According to r²SCAN, Hf2SnP [P63/mmc] has a states at Fermi level with spin-orbit coupling of 0.69 per eV per atom. According to r²SCAN+rVV10, V2Te [P4/nmm] has a layer thickness between outermost nuclei of 7.12 Å, a layer strain when freed of 0.0 %, a layer spacing in the crystal of 10.50 Å and a shortest contact between layers of 4.09 Å. At the r²SCAN+rVV10 with HSE06 band edges level, Cr(Sn) in SnGa2MgAs4 [No. 121] (remark: further charges may be stable) shows a transition level above valence band (0/-1) of 0.52 eV and a transition level below conduction band (0/-1) of 0.64 eV. At the r²SCAN level, IrFe2Nb [No. 123] shows a states at the Fermi level per eV per atom of its element (Nb 4d) of 0.57, a states at the Fermi level per eV per atom of its element (Fe 3d) of 0.70 and a states at the Fermi level per eV per atom of its element (Ir 5d) of 0.31. At the r²SCAN with the coupling to phonons level, AlTi3N4 [Pm-3m] shows a Sommerfeld coefficient γ in r2SCAN, with any correction for spin-orbit coupling of 12.12 mJ/(mol K²). At the r²SCAN level, TiZr3Hf3N8 [No. 166] shows a states at Fermi level with spin-orbit coupling of 0.25 per eV per atom and a cohesive energy with spin-orbit coupling of 7.08 eV/atom. At the r²SCAN+U level, MoNbCa2O6 [No. 14] shows a nearest neighbours (Nb–O) of 1.99 Å, a nearest neighbours (Mo–O) of 2.11 Å and a nearest neighbours (Ca–O) of 2.33 Å. At the r²SCAN level, ReDy2C2 [No. 62] shows a resistivity times mean free path along worst axis of 32.7 ×10⁻¹⁶ Ω m².